{"compound": "TiSCl", "space_group": "Pmmn, orthorhombic", "method": "r2SCAN+rVV10", "solar absorptance of a flat surface [%]": 68, "luminous transmittance in daylight (10 nm film) [%]": 73, "−Re(ε)/Im(ε) at a wavelength of 633 nm": 0.00, "reflectance R at λ = 633 nm [%]": 15}